First-principles data

| crystal | symmetry | method | average volume per atom [Å3/atom] |
|---|---|---|---|
| orthorhombic Hf2TiNiIr2Al3 | Amm2 | r2SCAN | 16 |